Q: What does r²SCAN+rVV10 give for Ga2InAs3 in Cc, no. 9?
A: The vibrational entropy S_vib at T = 50 K is 25.8 J/(mol K), the vibrational entropy S_vib at T = 100 K is 73.2 J/(mol K), the vibrational entropy S_vib at T = 200 K is 151.2 J/(mol K), the vibrational entropy S_vib at T = 298 K is 205.8 J/(mol K), the vibrational entropy S_vib at T = 600 K is 306.6 J/(mol K) and the vibrational entropy S_vib at T = 1000 K is 382.2 J/(mol K).